First-principles data

formula	space group	method	cell volume (Z = 2) [Å³]
Pd2InF8	C2/m	r2SCAN+rVV10	291.2